DFT results

a-Ni–Nb (60 at.% Ni and 40 at.% Nb); r²SCAN (remark: a learned potential made the glass); vibrational entropy at 300 K 3.86 k_B per atom; zero-point energy 33.1 meV/atom
Sr2NBr (R-3m); r²SCAN; isochoric heat capacity (50 K) 34.4 J/(mol K); isochoric heat capacity (100 K) 65.2 J/(mol K); isochoric heat capacity (200 K) 86.8 J/(mol K); isochoric heat capacity (298 K) 93.2 J/(mol K); isochoric heat capacity (600 K) 98.0 J/(mol K); isochoric heat capacity (1000 K) 99.2 J/(mol K)
Ca1 Pd4 Sn2 Y1 (P6̄m2); r²SCAN; energy above hull 11 meV/atom; cohesive energy 4.47 eV/atom; states at Fermi level 0.49 per eV per atom; unenhanced Sommerfeld coefficient 9.28 mJ/(mol K²); density 8.05 g/cm³; formation energy with spin-orbit coupling -0.824 eV/atom
Ag2 Ge1 K2 S4 (Fddd); r²SCAN; vibrational entropy (50 K) 64.8 J/(mol K); vibrational entropy (100 K) 146.7 J/(mol K); vibrational entropy (200 K) 266.4 J/(mol K); vibrational entropy (298 K) 346.5 J/(mol K); vibrational entropy (600 K) 497.7 J/(mol K); vibrational entropy (1000 K) 611.1 J/(mol K)
α-diplatinum silicide (Pt2Si); r²SCAN; specific heat at 300 K 0.168 J/(g K); electrons part of heat capacity 0.6 J/(mol K)
Se4 V2 Zn1 (C2/m), +1.5% biaxial strain in (001), no Poisson relaxation; PBEsol+DMFT; electronic heat capacity coefficient γ 29.582 mJ/(mol K²)
Al5 Au3 Mg2 (Cmc2₁); r²SCAN; energy above hull 75 meV/atom; cohesive energy 3.55 eV/atom; states at Fermi level 0.25 per eV per atom; unenhanced Sommerfeld coefficient 5.9 mJ/(mol K²); density 7.20 g/cm³; formation energy with spin-orbit coupling -0.417 eV/atom
Cl2 In2 O5 Ra3 (I4/mmm); r²SCAN; vibrational entropy (50 K) 50 J/(mol K); vibrational entropy (100 K) 142 J/(mol K); vibrational entropy (200 K) 287 J/(mol K); vibrational entropy (298 K) 389 J/(mol K); vibrational entropy (600 K) 586 J/(mol K); vibrational entropy (1000 K) 736 J/(mol K)
AuSn with 2/10 substitution of Sn atoms by Pb; r²SCAN; volume change on forming from the elements 2.43 %; heat of formation -0.176 eV/atom; energy above competing phases -0.0072 eV/atom
titanium silicocarbide MAX phase; r2SCAN with the coupling to phonons; Sommerfeld coefficient γ in r2SCAN, with any correction for spin-orbit coupling 7.24 mJ/(mol K²); vs measured: Sommerfeld coefficient 6.42 mJ/(mol K²) (MAX phase, low-temperature heat capacity)
MnFePd14 (P4/mmm); r²SCAN; energy above hull 10 meV/atom; cohesive energy 4.23 eV/atom; states at Fermi level 0.87 per eV per atom; unenhanced Sommerfeld coefficient 32.6 mJ/(mol K²); density 11.24 g/cm³
Ba1 In2 O7 Pr2 (P4₂/mnm); r²SCAN; vibrational entropy (50 K) 26 J/(mol K); vibrational entropy (100 K) 89 J/(mol K); vibrational entropy (200 K) 210 J/(mol K); vibrational entropy (298 K) 304 J/(mol K); vibrational entropy (600 K) 493 J/(mol K); vibrational entropy (1000 K) 642 J/(mol K)
Cu4 Mg1 Si3 Sr2 (P4̄m2); r²SCAN; energy above hull 75 meV/atom; cohesive energy 3.78 eV/atom; states at Fermi level 0.36 per eV per atom; unenhanced Sommerfeld coefficient 8.6 mJ/(mol K²); density 4.95 g/cm³
Ga4 Ge1 La3 (I4/mcm); r²SCAN; energy above hull 94 meV/atom; cohesive energy 4.14 eV/atom; states at Fermi level 0.53 per eV per atom; unenhanced Sommerfeld coefficient 10.08 mJ/(mol K²); density 6.41 g/cm³
β-calcium tetraborate (CaB4O7); r²SCAN; isochoric heat capacity (50 K) 11 J/(mol K); isochoric heat capacity (100 K) 40 J/(mol K); isochoric heat capacity (200 K) 98 J/(mol K); isochoric heat capacity (298 K) 150 J/(mol K); isochoric heat capacity (600 K) 238 J/(mol K); isochoric heat capacity (1000 K) 274 J/(mol K); vs measured: CaB4O7 (P21/c): heat capacity 157.9 J/(mol K) (298 K)
GaAlO3 (Pna21); r²SCAN; vibrational entropy (50 K) 2.5 J/(mol K); vibrational entropy (100 K) 12.5 J/(mol K); vibrational entropy (200 K) 42.0 J/(mol K); vibrational entropy (298 K) 71.5 J/(mol K); vibrational entropy (600 K) 142.0 J/(mol K); vibrational entropy (1000 K) 201.5 J/(mol K)
Ni2Pd4Cu3 (C2/m); r²SCAN; energy above hull 63 meV/atom; cohesive energy 4.18 eV/atom; states at Fermi level 0.72 per eV per atom; unenhanced Sommerfeld coefficient 15.39 mJ/(mol K²); density 10.45 g/cm³
Y2MgNi4Ga3 (P-4m2); r²SCAN; energy above hull 50 meV/atom; cohesive energy 4.21 eV/atom; states at Fermi level 0.59 per eV per atom; unenhanced Sommerfeld coefficient 13.9 mJ/(mol K²); density 6.52 g/cm³
Ca23 O32 Zn1 Zr4 (Amm2), element: Zn; a learned potential, harmonic, on a structure that the potential relaxed and DFT didn't; ratio of the lowest phonon gap's upper edge to its lower (1 if there is no gap) by a learned potential 1; zero-point energy by a learned potential 59.1 meV per atom; vibrational entropy at 298 K by a learned potential 1158 J/(mol K); mean frequency of Zn's vibrations by a learned potential 123 cm⁻¹; root-mean-square displacement of Zn along one axis at 298 K by a learned potential 0.130 Å
Ti3V2Ga6 (Pmmn); r²SCAN; energy above hull 3 meV/atom; cohesive energy 4.11 eV/atom; states at Fermi level 0.61 per eV per atom; unenhanced Sommerfeld coefficient 15.8 mJ/(mol K²); density 6.48 g/cm³
CsCl-type ErCd; r²SCAN; vibrational entropy (50 K) 20.2 J/(mol K); vibrational entropy (100 K) 46.8 J/(mol K); vibrational entropy (200 K) 78.8 J/(mol K); vibrational entropy (298 K) 98.4 J/(mol K); vibrational entropy (600 K) 133.0 J/(mol K); vibrational entropy (1000 K) 158.4 J/(mol K)
Mo1 Ta1 W2 (Pmmm); r²SCAN; energy above hull 13 meV/atom; cohesive energy 7.49 eV/atom; states at Fermi level 0.37 per eV per atom; unenhanced Sommerfeld coefficient 3.52 mJ/(mol K²); density 16.47 g/cm³; formation energy with spin-orbit coupling -0.112 eV/atom
MgIrCuGa (F-43m); r²SCAN; energy above hull 78 meV/atom; cohesive energy 4.21 eV/atom; states at Fermi level 0.35 per eV per atom; unenhanced Sommerfeld coefficient 3.32 mJ/(mol K²); density 10.36 g/cm³; formation energy with spin-orbit coupling -0.301 eV/atom
Ge1 O4 Ti1 (Cmmm); harmonic phonons in HSE06 (as a correction to r2SCAN's); ratio of the lowest phonon gap's upper edge to its lower (1 if there is no gap) by HSE06 1; zero-point energy by HSE06 78.7 meV per atom; vibrational entropy at 298 K by HSE06 87.6 J/(mol K); harmonic heat capacity at 298 K by HSE06 105.6 J/(mol K)